Simulation summary

We ran DFT (r2SCAN) on Ba₁₀N₅ClF₄ (space group R3̄m, rhombohedral) and found that its hull distance is 1 meV atom⁻¹, its atomisation energy per atom is 4.35 eV/atom and its density ρ is 5.41 g cm⁻³. When Ag2ZnGeTe4 (space group I-42m) is calculated with r²SCAN+rVV10, the density ρ is 5.97 g cm⁻³, the energy relative to competing phases is 30 meV atom⁻¹, the atomisation energy per atom is 2.91 eV/atom and the electronic DOS g(E_F) is 0.03 per eV per atom. We ran r²SCAN with HSE06 band edges on an Au₂Pb/ZnTe(110) Schottky contact (remark: this method failed its lab check) and found that its barrier height Φ_Bn is 1.26 eV and its barrier height Φ_Bp is 0.70 eV. We ran r²SCAN+U on rubidium plutonium tantalum oxide (Rb₂PuTa₂O₇) (space group I4/mmm, tetragonal) and found that its Ta–O nearest-neighbor distance is 1.85 Å, its Pu–O nearest-neighbor distance is 2.71 Å and its Rb–O nearest-neighbor distance is 2.86 Å. We ran r²SCAN+rVV10 and r²SCAN on ZnInGaTe₂Se₂ (space group C2, monoclinic) (remark: signs depend on the cell's orientation) and found that its piezoelectric coefficient e34 is 0.07 C/m² and its piezoelectric coefficient e36 is -0.07 C/m². When Ba₃Zn₉Ga₂ intermetallic (space group Immm, orthorhombic) is calculated with DFT (r2SCAN), the Re(ε) at 633 nm is -6.8 and the ε″(633 nm) is 17. When a cobalt-on-titanium substitution (Co_{Ti}) in a sheet of titanium zirconium tantalum selenide (TiZrTaSe₆) (1 in 4) is calculated with MACE-MPA-0 (machine-learned potential), the substitutional energy is 3.3 eV. When AlSiCN(0001) surface (space group P3m1, trigonal) is calculated with DFT (r2SCAN) (remark: may be polar), the surface formation energy is 3.6 J m-2. We ran DFT-PBEsol on ZrAl2Si (space group I4/mmm) and found that its mean density of states in a window of roughly ±0.2 eV centred on E_F is 0.425 states/eV per atom, its Fermi velocity averaged over the Fermi surface is 5.145 10⁵ m/s, its G_VRH is 80.79 GPa, its Hill-averaged Young's modulus is 197.4 GPa, its C11 is 216.8 GPa and its C12 is 117.4 GPa. When YRh3O6 (space group Cmmm) is calculated with DFT (r2SCAN), the number of electrons in occupied 4d states per Y atom is 1.1, the centroid of the occupied Y 4d PDOS (E_F = 0) is -4.71 eV, the number of electrons in occupied 4d states per Rh atom is 7.3, the centroid of the occupied Rh 4d PDOS (E_F = 0) is -2.47 eV, the number of electrons in occupied 2p states per O atom is 4.9 and the centroid of the occupied O 2p PDOS (E_F = 0) is -4.45 eV. When InGe₂Te₃ (space group Immm, orthorhombic) is calculated with DFT-PBEsol, the mean density of states in a window of roughly ±0.2 eV centred on E_F is 0.357 states/eV per atom, the G_VRH is 27.69 GPa, the Hill-averaged Young's modulus is 70.30 GPa, the Poisson's ratio ν_H in the Hill approximation is 0.269, the polycrystalline longitudinal elastic wave velocity v_l is 3.641 km/s and the transverse sound velocity v_t of the polycrystalline aggregate is 2.046 km/s. We ran DFT (r2SCAN) on tetragonal SmVO₄ (space group I4₁/amd, tetragonal) (at 600 K) and found that its κ_L ∥ a (within one 100 nm grain) is 3.2 W/mK, its lattice thermal conductivity along the b axis within a single 100 nm grain is 3.2 W/mK and its single-grain lattice thermal conductivity κ_l (c axis, 100 nm grain) is 4.2 W/mK. When copper tin oxide (Cu₆SnO₈) (space group Fm3̄m, cubic) (at 6 GPa) is calculated with BLYP, the computed VBM–CBM gap is 0.0 eV. When MnPd₂Ag intermetallic (space group I4/mmm, tetragonal) is calculated with DFT (r2SCAN), the average Bader charge of Mn is 0.93 e, the average Bader charge of Pd is -0.44 e and the average Bader charge of Ag is -0.05 e. We ran HSE06+SOC on electrons in Ba₂GeTe₂S₂ (space group P2₁/m, monoclinic) and found that its thermopower S with 1e+18 carriers/cm³ at 900 K is -614 μV K⁻¹, its thermopower S with 1e+19 carriers/cm³ at 900 K is -417 μV K⁻¹, its thermopower S with 1e+20 carriers/cm³ at 900 K is -228 μV K⁻¹ and its thermopower S with 1e+21 carriers/cm³ at 900 K is -81 μV K⁻¹. When scandium molybdenum nitride (ScMoN₂) (space group C2/m, monoclinic) is calculated with DFT (r2SCAN), the magnetization M is 0.0 μB/atom. When Zr₃Zn intermetallic (space group Pm3̄n, cubic) is calculated with DFT (r2SCAN), the nearest-neighbour Zr–Zr distance is 2.74 Å and the Zr–Zn nearest-neighbor distance is 3.07 Å. When TiV2C2 (space group R-3m) is calculated with DFT (r2SCAN), the color coordinate L* is 77, the a* value is 2, the yellowness (b*) is -2 and the C*_ab is 3. We ran r²SCAN+rVV10 on melt-quenched amorphous B₀.₆₉N₀.₃₁ (density 2.935 g/cm³) (remark: a learned potential made the glass) and found that its scalar pressure P is 5.0 GPa. When tantalum silicide (TaSi₂) (space group C2/m, monoclinic) is calculated with DFT (r2SCAN), the shortest Si–X distance (X in the first shell) is 2.517 Å and the longest Si bond length in the first coordination shell is 2.807 Å. When BaAuZn₂ intermetallic (space group Cmcm, orthorhombic) is calculated with DFT (r2SCAN), the N(E_F) is 0.51 per eV per atom. When Ba(O₂)₂ (space group P4₂/mnm, tetragonal) is calculated with DFT (r2SCAN), the computed VBM–CBM gap is 0.5 eV. When cesium sodium platinum arsenide (CsNaPtAs₂) (space group C2/c, monoclinic) is calculated with hybrid DFT (HSE06), the computed max. energy gap near E_F is 1.283 eV and the computed HOMO-LUMO gap is 1.283 eV. We ran r²SCAN+rVV10 on Ba4AgZn (space group P4/mmm) and found that its N(E_F) is 0.95 per eV per atom.